First-principles data

crystal; symmetry; measured; method; remark; result
Sc10Ga3Sb3; P-62m; -; r2SCAN; -; "magnitude of e²qQ/h at the Sb site 145 MHz; Sb NQR frequency ν_NQR (highest line) 43.2 MHz"
bilayer with WSeS on top of WSe2; -; -; r2SCAN+rVV10 with HSE06 band edges; this method failed a lab check: barrier for holes; hole barrier from WSe2 into WSeS 0.643 eV
BaGe4O9; P321; BaGe4O9 (hexagonal): density 5.09 g/cm³; r2SCAN; -; "shear modulus 49.1 GPa; Young's modulus 126 GPa; transverse contraction ratio 0.29; mass per unit volume 5.10 g/cm^3; bulk modulus −V(∂P/∂V) 98.9 GPa; A^U 0.08"
CdBi2O6; P-31m; -; r2SCAN; -; bulk modulus K 108 GPa